formula, space group, method, result
Zn₅In₂Se₈, I4̄m2, r2SCAN meta-GGA, cell volume V (Z = 2) 746.6 Å³
MgCoTe₃, P2₁, r2SCAN+rVV10, cell volume V 2093 Å³; number of formula units Z 16; volume per atom 26.16 Å³
Y₂ScIn₃, P3̄m1, DFT (PBE), cell volume V 152.3 Å³; number of atoms in the cell 6
Os3GaAlSi3, P-1, r2SCAN meta-GGA, cell volume V 227.8 Å³; number of formula units Z 2; volume per atom 14.24 Å³